First-principles data

At the r2SCAN+rVV10 level, tetragonal SnZnMgO₄ [#91] shows a total magnetic moment of 0.00 μB per formula unit. At the WC level, tetragonal AlMn [#123] (remark: other calculations of this phase find no net moment) shows a net moment per formula unit of 1.82 μB. At the DFT (PBE) level, orthorhombic Ni₂BaSi₂ [#63] shows a net magnetisation per formula unit of 0.00 μ_B. According to DFT (r2SCAN), orthorhombic Ta₄GaInTe₄ [#55] has a total magnetic moment per formula unit of 0.00 μB. According to HSE06+D3, orthorhombic CF₈S [#36] has a total spin moment of 0.00 μB/formula unit. At the hybrid DFT (HSE06) level, monoclinic Al₆Cu₂Ir₅Co [#6] (remark: another spin order may be lower) shows a magnetic moment of 2.28 μB per formula unit. According to DFT (r2SCAN), orthorhombic Ag₂KAs [#59] has a magnetic moment of 0.00 μB/formula unit. At the r2SCAN+rVV10 level, NaIn2N2 [R-3m] shows a magnetic moment per formula unit of 0.00 μB. According to DFT (r2SCAN), cubic HgMg [#221] has a net magnetic moment of 0.00 μB/formula unit. According to DFT (r2SCAN), CeNiAs2 [P4/nmm] has a total magnetic moment of 0.0 μB/formula unit. At the DFT (PBEsol) level, orthorhombic MoMgSr₂N₄ [#62] shows a total magnetic moment per formula unit of 0.00 μB. At the DFT (r2SCAN) level, orthorhombic GdSeO₃Cl [#62] shows a total magnetic moment of 0.00 μB/formula unit. According to DFT (r2SCAN), Ruddlesden–Popper Ta₂SrLi₂O₇ [#63] has a total magnetic moment per formula unit of 0.00 μB. At the r2SCAN+rVV10 level, monoclinic RhTeCl [#10] (remark: the magnetic order is undecided) shows a net moment per formula unit of 0.28 μB. According to DFT (r2SCAN), tetragonal SnY₂Te [#123] has a net magnetic moment of 0.00 μB per formula unit. According to DFT (LDA), tetragonal SnNi₂Co [#123] (remark: another spin order may be lower) has a total magnetic moment of 0.98 μB per formula unit.